Computed values

## gamma-Ni
revPBE results
unit cell volume: 44.43 Å³
number of atoms in the cell: 4

## monoclinic Ag5GeO4 (space group P2_1/c)
DFT (r2SCAN) results
unit cell volume (40 atoms): 582.0 Å³

## rock-salt RbF (space group Fm-3m)
r²SCAN+U+rVV10 results
unit cell volume: 174.5 Å³
number of atoms in the cell: 8
volume per atom: 21.81 Å³

## Al2In2BiAsSb2 (space group Fmm2)
DFT-PBEsol results
unit cell volume: 981.9 Å³
number of atoms in the cell: 32

## orthorhombic BaSeBr (space group Immm)
DFT (r2SCAN) results
unit cell volume (12 atoms): 443.8 Å³

## tetragonal MgHg2Zn2Se5 (space group I-4m2)
DFT (r2SCAN) results
unit cell volume: 520.0 Å³
number of formula units Z: 2
volume per atom: 26.00 Å³

## orthorhombic Cs2AgTaS4 (space group Fddd)
DFT-PBE results
unit cell volume (Z = 8): 2204 Å³

## Cu3ScS4 (space group Cmmm)
N12 results
unit cell volume: 242.2 Å³
number of atoms in the cell: 16